Compound & Space group & Case & Functional & Result & measured \\
\hline
niobium triselenide (NbSe$_3$) & No. 2 & on the lattice of NbS3 & r2SCAN+D3(BJ) & theoretical bandgap energy 0.00 eV & unstrained NbSe3 (P21/m): band gap 0 eV (a metal, no gap) \\
Co$_2$ClF$_3$ & No. 12 & - & r2SCAN+U+rVV10 & theoretical E$_g$ (direct) 3.61 eV & - \\
Sn$_3$Co$_2$ & No. 194 & - & PBEsol+DMFT & highest long-lived on-site d-electron moment in the paramagnetic (PM) phase 0.197 Bohr magnetons; largest instantaneous d-shell moment m$_{inst}$ 1.376 Bohr magnetons; effective mass enhancement 1.433 & - \\
K2NiF4-type potassium tetrafluorocobaltate(II) & - & - & r2SCAN with the gap of HSE06, with independent particles & k (film, λ = 248 nm) 0.00; film RI at 248 nm 1.47 & - \\
Sc2InN & R-3m & -1% uniaxial strain along [0001] & DFT-r2SCAN & theoretical bandgap energy 0.00 eV & - \\
Al$_4$ZnNi & No. 141 & - & DFT-r2SCAN & Ni–Al nearest-neighbor distance 2.44 angstrom; Zn–Al nearest-neighbor distance 2.56 angstrom & - \\
Cr$_2$Mg$_3$S$_6$ & No. 163 & - & DFT-r2SCAN & atomic volume 17.7 Å3/atom & - \\
tetragonal LaOBr (001)/cubic CdS (100) heterojunction & - & - & r2SCAN+rVV10 with HSE06 band edges & valence band offset E$_v$(LaOBr) − E$_v$(CdS) -1.39 eV; conduction band offset E$_c$(LaOBr) − E$_c$(CdS) 1.52 eV & - \\
TlPuO$_6$Se & No. 1 & - & DFT-r2SCAN & theoretical bandgap energy 1.58 eV & - \\
Mg$_2$Rb$_2$S$_3$ & No. 12 & - & r2SCAN+rVV10 & energy above the convex hull 12 meV/atom; cohesion energy 3.64 eV per atom; mass density 2.76 g/cm^3 & - \\
Ga$_2$PtIrMg$_3$Li & No. 164 & - & r2SCAN+rVV10 & modulus of rigidity 36 GPa; Young's modulus E 96 GPa & - \\
CrCsP$_2$Se$_3$S$_4$ & No. 5 & - & r2SCAN+rVV10 & Se 4p-band center vs. VBM (occupied states) -2.34 eV; per-atom electron population of the occupied S(3p) states 4.6; S 3p-band center vs. VBM (occupied states) -2.59 eV & - \\
CuPdSr$_2$ & No. 11 & - & DFT-r2SCAN & colour parameter L* 76; CIE a* 3; b* value 7; C* (CIELAB color) 8 & - \\
Fr$_3$SeF$_7$ & No. 127 & - & DFT-r2SCAN & energy above the convex hull 0.0 meV/atom; mass density 6.02 g/cm^3; formation enthalpy with spin-orbit coupling -2.439 eV per atom & - \\
ordered LaIn$_{0.5}$Al$_{0.5}$ & No. 225 & - & SevenNet-0 (machine-learned potential) & lowest q = 0 optical phonon frequency ν$_{opt}$ (minus sign if imaginary) 68.59 cm-1 & - \\
Mg2Zn2Sn & Cmmm & - & DFT-r2SCAN & quadrupole asymmetry parameter for tin 0.15 & - \\
SnKSb & No. 186 & - & r2SCAN+rVV10 & K$_0$ 26 GPa & - \\
Li11Nb12O36 & P1 & - & DFT-r2SCAN & energy above the convex hull 29 meV/atom; cohesion energy 6.09 eV per atom; mass density 4.60 g/cm^3 & - \\
Li2FeWO6 & P1, no. 1 & - & DFT-HSE06 & theoretical bandgap energy 1.32 eV & - \\
YMn6Sn6 & P6/mmm & - & DFT-r2SCAN & density of states at the Fermi energy 0.63 per eV per atom & - \\
CoAsO$_4$ & No. 74 & - & r2SCAN+U & atomic volume 10.4 Å3/atom & - \\
VHfSi & No. 139 & - & DFT-r2SCAN & atomic volume 15.9 Å3/atom & - \\
Cs2ReBrCl5 & I4mm & - & r2SCAN+rVV10 & energy above the convex hull 2 meV/atom; cohesion energy 3.60 eV per atom; mass density 4.36 g/cm^3; formation enthalpy with spin-orbit coupling -1.634 eV per atom & - \\
Al$_2$GaRu$_2$NiHf$_3$ & No. 38 & - & DFT-r2SCAN & electric field gradient V$_{zz}$ at Al 1.01 ×10²¹ V/m²; quadrupole asymmetry parameter for aluminum 0.04; magnitude of the Al quadrupole coupling constant 3.59 MHz; highest Al NQR frequency 1.08 MHz & - \\